Calculations on Y3Au/a-HfO2 with DFT-r2SCAN (remark: a learned potential made the glass) yield an electrode work function (WF) after interface cleavage of 2.99 eV.
With DFT-r2SCAN, we obtain for Sb3Be/a-ZrO2 (remark: a learned potential made the glass) an electrode work function (WF) after interface cleavage of 4.175 eV and an ideal work of separation with unrelaxed surfaces of 1.537 J m-2.